DFT results

C4H7N3O2 (P21/c, monoclinic) | r²SCAN+rVV10 | hole effective mass along the b axis: 3.9 m₀ | mh* at 16° from [101]: 5.2 m₀ | mh* at 14° from [10−1]: 6.2 m₀
CaAgCu4 (F-43m) | PBEsol | mean atomic volume: 14.6 Å^3/atom
intermetallic ZrAuGa (P63/mmc, hexagonal) | PBEsol | mean atomic volume: 17.7 Å^3/atom
U4PSe3 (P2/m, monoclinic) | r2SCAN | size of the spin moment per uranium atom with spin-orbit interaction included: 2.27 μ_B
rubidium lutetium oxide (RbLuO2) (P63/mmc, hexagonal), (11-20) surface, 5.1 Å film | r2SCAN | E_vac − E_CBM: 1.15 eV
Bi6AsO12 (R-3) | r2SCAN | PDOS(EF) of bismuth 6s orbitals per eV per atom of Bi: 0.27 | PDOS(EF) of bismuth 6p orbitals per eV per atom of Bi: 0.095 | PDOS(EF) of arsenic 4s orbitals per eV per atom of As: 0.002 | PDOS(EF) of arsenic 4p orbitals per eV per atom of As: 0.015 | PDOS(EF) of oxygen 2p orbitals per eV per atom of O: 0.56
Cu2MgCr4S8 (R-3m) | r²SCAN + SOC | orbital contribution to the Cu magnetic moment with spins oriented along the c axis: 0.004 μ_B | copper orbital moment m_orb for S ∥ a: 0.006 μ_B
PdTi8As4Te8(0001) slab (R3m, rhombohedral) | r2SCAN | meta-GGA (r2SCAN) adsorption energy for *F: 0.75 eV
Pt6AgSn (P4/mmm), neutral N interstitial, 32-atom cell | HSE03 | N(E) within ~0.4 eV of EF: 0.580 states/eV per atom
HfSiO4 (I41/amd), vacancy of Si next to interstitial H | r2SCAN (remark: the host may rearrange around v_Si–H_i(+1); the host may rearrange around v_Si–H_i(0)) | E(+1/0) - E_VBM: 1.23 eV
C2/c SnNb2O6(100) on R-3m Sr3V2O8(0001) | r²SCAN+rVV10 with HSE06 band edges | valence band offset ΔEv (positive if lower in Sr3V2O8): 1.61 eV | conduction band offset ΔEc (positive if lower in Sr3V2O8): -1.14 eV
silver zinc gallium selenide (AgZn2GaSe4) (Pm, monoclinic), negative charge carriers (e⁻) | HSE06 + SOC | maximum PF/τ at 300 K: 1.5 ×10¹⁰ W/(m K² s) | maximum PF/τ at 600 K: 3.9 ×10¹⁰ W/(m K² s) | maximum PF/τ at 900 K: 7.3 ×10¹⁰ W/(m K² s)